| compound | symmetry | functional | result |
|---|---|---|---|
| CaAuScTe3 | P21/m | r2SCAN+rVV10 shifted to the HSE06 gap | RI at 589 nm (along b) 3.91; principal index of refraction at λ = 589 nm with vibration direction 45° from c 3.98; index of refraction at 589 nm along a principal axis tilted 32° from a 4.18 |
| C$_{9}$H$_{8}$INO$_{2}$S | No. 2 | r2SCAN+rVV10 shifted to the HSE06 gap | index of refraction at 589 nm along a principal axis tilted 36° from a 1.60; refractive index for 589 nm light polarised at an angle of 26° to the b-axis 1.97; principal index of refraction at λ = 589 nm with vibration direction 37° from c 2.13 |
| K$_{2}$LiTiP$_{2}$ | No. 72 | r2SCAN shifted to the HSE06 gap | a-axis refractive index at 589 nm 2.64; RI at 589 nm (along b) 2.49; refractive index along the c axis at 589 nm 3.15 |
| MgGeWO$_{6}$ | No. 163 | r2SCAN shifted to the HSE06 gap | ordinary-ray index of refraction at a wavelength of 589 nm 2.24; refractive index along the c axis at 589 nm 2.06 |
| KNa$_{2}$P | No. 59 | r2SCAN+rVV10 shifted to the HSE06 gap | a-axis refractive index at 589 nm 2.66; RI at 589 nm (along b) 2.87; refractive index along the c axis at 589 nm 3.07 |
| BaRuZnH$_{6}$ | No. 149 | r2SCAN shifted to the HSE06 gap | ordinary-ray index of refraction at a wavelength of 589 nm 2.40; refractive index along the c axis at 589 nm 2.28 |
| PrNdO$_{2}$Br$_{2}$ | No. 99 | r2SCAN+rVV10 shifted to the HSE06 gap | ordinary-ray index of refraction at a wavelength of 589 nm 2.14; refractive index along the c axis at 589 nm 2.09 |
| Ge$_{2}$OF$_{2}$ | No. 12 | r2SCAN+rVV10 shifted to the HSE06 gap | index of refraction at 589 nm along a principal axis tilted 22° from a 1.92; RI at 589 nm (along b) 1.96; principal index of refraction at λ = 589 nm with vibration direction 32° from c 2.03 |
| Ba$_{2}$TiTaS$_{6}$ | No. 166 | r2SCAN shifted to the HSE06 gap | ordinary-ray index of refraction at a wavelength of 589 nm 3.23; refractive index along the c axis at 589 nm 2.00 |
| Nb$_{3}$SI$_{3}$Cl$_{4}$ | No. 156 | r2SCAN+rVV10 shifted to the HSE06 gap | ordinary-ray index of refraction at a wavelength of 589 nm 2.83; refractive index along the c axis at 589 nm 2.78 |
| K$_{2}$Ba$_{2}$O$_{3}$ | No. 12 | r2SCAN+rVV10 shifted to the HSE06 gap | RI at 589 nm (along b) 1.83; index of refraction at 589 nm along a principal axis tilted 35° from a 1.84; principal index of refraction at λ = 589 nm with vibration direction 51° from c 2.05 |
| C$_{6}$H$_{5}$NO$_{5}$S | No. 2 | r2SCAN+rVV10 shifted to the HSE06 gap | principal index of refraction at λ = 589 nm with vibration direction 44° from c 1.56; index of refraction at 589 nm along a principal axis tilted 46° from a 1.83; refractive index for 589 nm light polarised at an angle of 26° to the b-axis 1.88 |